Simulation summary

Calculations on Al2GeSiO7 (Cm) with AM05 yield a cell volume V (Z = 2) of 231.9 Å³ and a volume per atom of 10.54 Å³.
Calculations on LaNbO4 (I41/amd) with MS-PBEl yield a unit-cell volume of 400.4 Å³ and a number of atoms in the cell of 24.
Calculations on Ag2CuSbTe4 (I-42m) with r²SCAN yield a cell volume (16 atoms) of 501.1 Å³.
Calculations on RbCa2InBr6 (Pmn21) with r²SCAN+rVV10 yield a unit-cell volume (20 atoms) of 665.4 Å³.
Calculations on Hg3CdS4 (I-42m) with r²SCAN+rVV10 yield a conventional cell volume of 407.2 Å³, a number of formula units Z of 2 and a volume per atom of 25.45 Å³.
Calculations on NiCoGa2 (P4/mmm) with GGA-PBEsol yield a unit cell volume (Z = 1) of 46.71 Å³ and a volume per atom of 11.68 Å³.
Calculations on RbKBr (P3m1) with r²SCAN+rVV10 yield a unit cell volume (Z = 1) of 157.3 Å³.
Calculations on TeS (P3121) with r²SCAN+D4 yield a unit cell volume of 175.6 Å³ and a number of atoms in the cell of 6.